| Formula | Space group | Theory | Result |
|---|---|---|---|
| RbY7Te20 | C222_1 | r²SCAN+rVV10 | cell volume V 3573 Å³; number of atoms in the cell 112 |
| In6AlP7 | I-4m2 | DFT (LDA) | cell volume V (Z = 2) 673.8 Å³ |
| TiNb2Mo3 | Cmmm | BEEF-vdW | cell volume V 198.9 Å³; number of formula units Z 2; volume per atom 16.57 Å³ |
| Li2B3N3Te | P321 | r²SCAN+rVV10 | cell volume V 127.0 Å³; number of formula units Z 1; volume per atom 14.11 Å³ |
| MnSbS2Br | C2/m | DFT (LDA) | cell volume V (20 atoms) 428.4 Å³ |
| SrCr2C2 | I4/mmm | DFT-r2SCAN | cell volume V (10 atoms) 145.2 Å³; volume per atom 14.52 Å³ |
| In2ZrI6 | R-3 | r²SCAN+rVV10 | cell volume V (hexagonal axes) 1078 Å³; number of atoms in the cell 27; volume per atom 39.94 Å³ |
| SrRh3P3 | C2/m | DFT-r2SCAN | cell volume V (28 atoms) 515.5 Å³ |
| MnRh3Ti2Te3 | Imm2 | DFT-r2SCAN | cell volume V (Z = 2) 351.5 Å³ |
| ReMoO6 | P4mm | PET-OMat-S (machine-learned potential) | cell volume V 110.6 Å³; number of atoms in the cell 8 |
| MnV2S6 | C2/m | r²SCAN+rVV10 | cell volume V 328.9 Å³; number of formula units Z 2 |
| IrInO4 | I4_1md | DFT-PBEsol | cell volume V 281.9 Å³; number of atoms in the cell 24 |
| ordered In0.6Al0.4As | Cm | DFT-PBE | cell volume V 539.2 Å³; number of atoms in the cell 20; volume per atom 26.96 Å³ |
| Ga2Al4N3As3 | Cm | PET-OMat-S (machine-learned potential) | cell volume V (Z = 2) 393.5 Å³; volume per atom 16.40 Å³ |
| CdInBiSe | R3m | DFT-r2SCAN | cell volume V (hexagonal axes) 405.2 Å³; number of atoms in the cell 12 |
| Ba2IrPt3Sb4 | P-4m2 | DFT-r2SCAN | cell volume V (10 atoms) 241.2 Å³ |
| Nb2TaW6 | C2/m | PET-OMat-S (machine-learned potential) | cell volume V 301.8 Å³; number of formula units Z 2 |
| CdSnS3 | R3m | PBE+D3(BJ) | cell volume V (hexagonal axes, 15 atoms) 323.7 Å³ |
| Sr2Ir4InSb3 | P-4m2 | DFT-r2SCAN | cell volume V 219.0 Å³; number of atoms in the cell 10; volume per atom 21.90 Å³ |
| SnGe2SiO8 | Pm | DFT-PBEsol | cell volume V 116.2 Å³; number of formula units Z 1 |
| Na2Be2O3 | I213 | DFT-r2SCAN | cell volume V (Z = 4) 338.8 Å³ |
| HfSi2O6 | C222 | PET-OMat-S (machine-learned potential) | cell volume V (Z = 2) 310.0 Å³ |
| Cs2Bi2PuS6 | C2/m | r²SCAN+rVV10 | cell volume V 700.9 Å³; number of atoms in the cell 22; volume per atom 31.86 Å³ |
| Mg3Pd4Ag | R-3m | DFT-r2SCAN | cell volume V (hexagonal axes) 377.3 Å³; number of atoms in the cell 24; volume per atom 15.72 Å³ |